According to PBEsol, tetragonal Ta<sub>2</sub>WZn (space group P4/mmm) has a cell volume (Z = 1) of 64.40 Å³.

At the HSE06+D3 level, rhombohedral ThTi<sub>6</sub>S<sub>14</sub> (space group R-3) shows a cell volume (hexagonal axes, 63 atoms) of 1341 Å³.

At the HSE06 level, tetragonal ZrSnO<sub>4</sub> (space group I4<sub>1</sub>md) shows a cell volume (24 atoms) of 298.9 Å³ and a volume per atom of 12.45 Å³.

According to SOGGA, SrNi2Ge2 (space group Fmmm) has a cell volume of 342.6 Å³ and a number of formula units Z of 4.

According to r2SCAN+rVV10, hexagonal LiSnAs (space group P6<sub>3</sub>mc) has a cell volume of 154.0 Å³ and a number of atoms in the cell of 6.

At the r2SCAN level, Cu3TaSe3S (space group R3m) shows a cell volume (hexagonal axes, 24 atoms) of 533.3 Å³.

According to r2SCAN-L, trigonal RbMgSbCl<sub>6</sub> (space group P312) has a cell volume (Z = 1) of 276.7 Å³ and a volume per atom of 30.74 Å³.

At the SG4 level, hexagonal LaPt<sub>4</sub>Pd (space group P-6m2) shows a cell volume of 108.6 Å³ and a number of formula units Z of 1.

At the PET-MAD-S 1.6 (machine-learned potential) level, CuAgCd2Ga2Se6 (space group P1) shows a cell volume of 301.1 Å³, a number of atoms in the cell of 12 and a volume per atom of 25.09 Å³.

According to r2SCAN, trigonal Be<sub>2</sub>PbS<sub>3</sub> (space group P-3m1) has a cell volume (6 atoms) of 98.59 Å³.

At the r2SCAN+rVV10 level, hexagonal NaNbO<sub>2</sub> (space group P6<sub>3</sub>/mmc) shows a cell volume of 86.32 Å³ and a number of formula units Z of 2.

According to r2SCAN+rVV10, Ni2TaAl (space group Fm-3m) has a cell volume (Z = 4) of 207.5 Å³ and a volume per atom of 12.97 Å³.

According to HSE03, rhombohedral Hf<sub>2</sub>TaMn<sub>3</sub> (space group R-3m) (remark: doubtful) has a cell volume (hexagonal axes, 18 atoms) of 331.8 Å³ and a volume per atom of 18.43 Å³.

At the r2SCAN+rVV10 level, cubic Cs<sub>2</sub>SrMgBr<sub>6</sub> (space group Fm-3m) shows a cell volume of 1410 Å³ and a number of formula units Z of 4.

At the r2SCAN level, cubic ScZrPdCu (space group F-43m) shows a cell volume of 284.5 Å³, a number of formula units Z of 4 and a volume per atom of 17.78 Å³.

According to optB88-vdW, calcite CaCO<sub>3</sub> has a cell volume (hexagonal axes) of 373.1 Å³ and a number of atoms in the cell of 30.

At the r2SCAN level, rhombohedral Be<sub>3</sub>CdS<sub>2</sub>Te<sub>2</sub> (space group R3m) shows a cell volume (hexagonal axes, 24 atoms) of 509.1 Å³.

At the r2SCAN level, Y2Pd3Si5 (space group Ibam) shows a cell volume (Z = 4) of 675.2 Å³ and a volume per atom of 16.88 Å³.

According to MACE-MPA-0 (machine-learned potential), Cd3MgSeSTe2 (space group Pm, #6) has a cell volume of 252.8 Å³ and a number of atoms in the cell of 8.

At the r2SCAN level, trigonal InBP<sub>2</sub> (space group P3m1) shows a cell volume (Z = 1) of 72.54 Å³.

According to PBEsol, monoclinic CsRbAu<sub>2</sub>SSe (space group Pm) (remark: doubtful: it relaxed to a cell whose proportions differ from the given one's by over 8%) has a cell volume (6 atoms) of 217.4 Å³.

According to LDA, Zr2InC MAX phase (space group P63/mmc) has a cell volume of 139.9 Å³ and a number of formula units Z of 2.

According to r2SCAN, tetragonal NaBaAgHfS<sub>4</sub> (space group I-4) has a cell volume (16 atoms) of 416.3 Å³ and a volume per atom of 26.02 Å³.

At the r2SCAN level, monoclinic Li<sub>6</sub>NiN<sub>3</sub> (space group P2) shows a cell volume of 231.8 Å³ and a number of formula units Z of 2.

At the LAK level, rhombohedral YBiO<sub>3</sub> (space group R3c) shows a cell volume (hexagonal axes) of 496.4 Å³ and a number of formula units Z of 6.

At the PBE level, monoclinic CsBaAsS<sub>4</sub> (space group P2<sub>1</sub>/m) shows a cell volume of 468.9 Å³ and a number of formula units Z of 2.

At the PBE+U level, monoclinic CsFe<sub>4</sub>O<sub>5</sub>F (space group C2/m) shows a cell volume (22 atoms) of 286.0 Å³.

At the r2SCAN level, rhombohedral TiFe<sub>6</sub>Si<sub>3</sub> (space group R3m) shows a cell volume (hexagonal axes) of 324.6 Å³ and a number of formula units Z of 3.

According to MACE-MPA-0 (machine-learned potential), orthorhombic PtPdSi<sub>2</sub> (space group Pmn2<sub>1</sub>) has a cell volume of 119.6 Å³ and a number of formula units Z of 2.

At the r2SCAN level, In2ScAlO6 (space group C2/m) shows a cell volume (Z = 2) of 220.6 Å³ and a volume per atom of 11.03 Å³.

According to HSE06, Hg2Be3SSe4 (space group R3m) has a cell volume (hexagonal axes) of 628.7 Å³ and a number of atoms in the cell of 30.

At the EAM (force field) level, rhombohedral PdAuCu<sub>2</sub> (space group R3m) shows a cell volume (hexagonal axes, Z = 3) of 170.2 Å³ and a volume per atom of 14.19 Å³.